BiRhTe (P213); r2SCAN meta-GGA; bulk over shear modulus 1.73; longitudinal sound speed 4.21 km/s; transverse sound speed 2.40 km/s; mean sound speed 2.67 km/s; Debye temperature 277 K; minimum lattice thermal conductivity 0.61 W/(m K)